According to MACE-MPA-0 (machine-learned potential), RbSe2 (space group I4/mmm) has a lowest optical phonon at the zone centre (negative if imaginary) of -32.77 cm⁻¹.
At the PET-OMat-S (machine-learned potential) level, CdCo2Ge (space group Fm-3m) shows a lowest optical phonon at the zone centre (negative if imaginary) of 154.1 cm⁻¹.
According to PBE, CSi3 (space group P-4m2) has a lowest optical phonon at the zone centre (negative if imaginary) of 188.2 cm⁻¹.
According to PBEsol, Ruddlesden-Popper Ba2SnO4 (space group I4/mmm) has a lowest optical phonon at the zone centre (negative if imaginary) of 86.70 cm⁻¹, a mean lattice thermal conductivity at 300 K of 4.530 W/(m K), a lattice thermal conductivity across the c axis at 300 K of 4.842 W/(m K), a lattice thermal conductivity along the c axis at 300 K of 3.906 W/(m K) and a mean lattice thermal conductivity at 300 K with a single isotope of each element of 4.549 W/(m K).